Calculated properties

NaBaZrBiO₆ in P4₂/mmc
functional: GGA-PBE
unit cell volume (Z = 2): 297.4 Å³

TiTaC₂ in R-3m
functional: r²SCAN
conventional cell volume (hexagonal axes, Z = 3): 127.7 Å³

Sc₂Si₂S₇ in P2₁/c
functional: r²SCAN
conventional cell volume (Z = 4): 920.5 Å³

rhombohedral germanium telluride
functional: r²SCAN
volume of the conventional unit cell (hexagonal axes): 167.4 Å³
number of atoms in the cell: 6

GaBN₂ in P3m1
functional: GGA-PBEsol
volume of the conventional unit cell (4 atoms): 34.21 Å³

V₃TaRu₂ in P4/mmm
functional: LDA
unit cell volume: 81.25 Å³
number of formula units Z: 1

W2OF8 in C2/m
functional: rVV10
unit cell volume: 342.8 Å³
number of atoms in the cell: 22

La₂Li₃Ag in R-3m
functional: MACE-MPA-0 (machine-learned potential)
conventional cell volume (hexagonal axes, 18 atoms): 439.9 Å³
volume per atom: 24.44 Å³

tungsten triselenide in Im-3
functional: GGA-PBEsol
conventional cell volume: 693.1 Å³
number of formula units Z: 8
volume per atom: 21.66 Å³

calcium hydride in Fm-3m
functional: LDA
unit cell volume: 149.3 Å³
number of formula units Z: 4

ScB₄N₅ in I-4
functional: MS-PBEl
cell volume (20 atoms): 145.4 Å³

La₄PSbBi₂ in P2/m
functional: GGA-PBEsol
unit-cell volume: 260.3 Å³
number of formula units Z: 1